First-principles data

NiSi3P4 [I-42m]
functional: DFT (r2SCAN)
remark: signs depend on the cell's orientation
piezoelectric coefficient e14: -0.58 C m⁻²
piezoelectric coefficient e36: -0.64 C m⁻²

PtTe [R-3m]
functional: r2SCAN+rVV10
lightness in the CIE L*a*b* color space: 80
redness (a*): -2
color parameter b*: 0.00
colour coordinate C* (CIELAB): 2

Ag2CaLi2P2 [R-3m]
functional: WC
remark: doubtful: it includes the strain energy of another functional's geometry
enthalpy of formation: -0.65 eV/atom

Ga2Sr2Ba3 [C2/m]
functional: DFT (r2SCAN)
bulk elastic modulus: 15 GPa

Sr3Cu9Ga2 [Immm]
functional: DFT (r2SCAN)
plasma frequency: 4.21 eV
v_F,rms: 5.64 ×10⁵ m/s
figure of merit ρ_0λ: 16.8 ×10⁻¹⁶ Ω m²
minimum unscreened plasma frequency: 2.38 eV
largest principal plasma frequency: 4.88 eV
product of bulk resistivity and mean free path (ρ_0λ) along the optimal axis: 13.0 ×10⁻¹⁶ Ω m²

ordered Cd0.5Hg0.25Zn0.25Te [Pmm2]
functional: DFT (PBEsol)
minimum optical phonon frequency ω_min at the Γ point (imaginary modes negative): 23.63 cm⁻¹

VMnMg14O16 [P4/mmm]
functional: r2SCAN+U
magnitude of the V quadrupole coupling constant: 0.801 MHz
frequency of the uppermost V NQR line: 0.172 MHz

cubic Al3Ti, [110] axis strained uniaxially by -0.5%
functional: DFT-LDA
minimum optical phonon frequency ω_min at the Γ point (imaginary modes negative): 266.8 cm⁻¹

GaZnLa3Se7 [P6_3], zinc monovacancy (VZn), in the growth limit that most favours this defect
functional: r2SCAN+rVV10 with HSE06 band edges
midgap formation energy: -0.25 eV

α-quartz SiO2 [P3221], interstitial F next to interstitial H
functional: PBE0
remark: F_i can rearrange into a lower defect
binding energy (F_i^{×} + H_i^{•} → (F_i–H_i)^{•}, isolated defects minus complex): 0.37 eV
binding energy (F_i′ + H_i^{•} → (F_i–H_i)^{×}, isolated defects minus complex): 2.32 eV
binding energy (F_i′ + H_i′ → (F_i–H_i)′′, isolated defects minus complex): -0.49 eV

Mg2HgZnTe4 [I-42m]
functional: hybrid DFT (HSE06)
theoretical E_gap: 1.90 eV

Pd2MgSi [Cmcm]
functional: DFT (r2SCAN)
C11: 122 GPa
C12: 101 GPa
C13: 100 GPa
C22: 166 GPa
C23: 84.7 GPa
C33: 273 GPa